First-principles data

[r²SCAN] Gd₁₆O₂₁ (R3) (remark: the magnetic order is undecided): net magnetic moment per f.u. = 28.00 μB
[r²SCAN] Ce₄PuN₅ (I4/mmm): total spin moment per formula unit = 7.55 μB
[r²SCAN+rVV10] K₂BaHgTe₂ (P3̄m1): magnetic moment per formula unit = 0.00 μB
[r²SCAN] UNSe (Cmce) (remark: the magnetic order is undecided): total moment μ_tot = 2.00 μB per formula unit
[r²SCAN+U] Cs7Fe2F11 (I4/mmm): magnetic moment per formula unit = 0.00 μB
[r²SCAN] Rb3BO3 (Cmcm): total magnetic moment = 0.00 μB/formula unit
[HSE06] UGeS (P4/nmm) (remark: other calculations of this phase find no net moment): magnetic moment per formula unit = 2.09 μB
[r²SCAN] SrLa3SbSe4 (Pnma): magnetic moment = 0.00 μB per formula unit
[PBE] ScRhZn₂ (Fm3̄m): net magnetic moment = 0.00 μB per formula unit
[PBE] La₃Sn₇ (Cmmm): total spin moment = 0.00 μB per formula unit
[rev-vdW-DF2] CeN (Fm-3m): magnetic moment = 0.3 μB/formula unit
[r²SCAN+rVV10] La₃PtSi₃ (Imm2) (remark: the magnetic order is undecided): total spin moment = 0.6 μB/formula unit
[HSE06] Li₃CeBi₂ (C2/m) (remark: another spin order may be lower): net magnetic moment = 1.00 μB/formula unit
[r²SCAN] TaRe₂B₆ (Cmcm): total spin moment per formula unit = 0.00 μB
[r²SCAN] SrHf3N4 (P63/mmc): total magnetic moment = 0.00 μB/formula unit
[HSEsol] FeNiTe (P3̄m1): total spin moment = 3.62 μB/formula unit
[r²SCAN] Mg₂AlTi₉N₁₂ (P2/m): net moment per formula unit = 0.00 μB
[r²SCAN] Hf₂Ag₃B₃ (P3̄m1): total magnetic moment = 0.00 μB per formula unit
[r²SCAN] LiMgCo₃Sn₃ (C2/m): net magnetic moment = 4.0 μB per formula unit
[r²SCAN] HfTaSi (I4/mmm): magnetic moment per formula unit = 0.00 μB
[r²SCAN] Sc₂NiAl₂Si₄ (I4/mmm): net magnetic moment per f.u. = 0.00 μB
[LDA] Ti2CoSi (F-43m) (remark: another spin order may be lower): net magnetic moment per f.u. = 2.77 μB
[r²SCAN+rVV10] AgMo₆Te₆ (C2/m): total spin moment = 0.00 μB per formula unit
[r²SCAN] Sc₆Rh₈Pb₃ (P3m1): magnetic moment per formula unit = 0.00 μB
[PBEsol] Fe₂PtPdGaSi (P4mm) (remark: another spin order may be lower): total magnetic moment = 4.37 μB per formula unit
[r²SCAN] Ge₂SiO₆ (C2): magnetic moment = 0.00 μB/formula unit
[HSE03] Cs₂ReCl₆ (cesium hexachlororhenate) (Fm3̄m) (remark: other calculations of this phase find no net moment): net moment = 3.00 μB/formula unit
[r²SCAN+U] orthorhombic NH₄MnF₃ perovskite: total magnetic moment per formula unit = 0.00 μB
[PBE] rock-salt manganese(II) oxide (remark: not the ground state): net magnetic moment = 4.76 μB/formula unit
[r²SCAN+U+rVV10] Mn3PdO8 (R-3m) (remark: the magnetic order is undecided): net magnetic moment per f.u. = 9.0 μB
[r²SCAN+rVV10] ScZrPo2Te2 (P2/m): total moment μ_tot = 0.00 μB per formula unit
[r²SCAN+U] Mn₂CrOsO₆ (R3): total magnetic moment = 4.0 μB per formula unit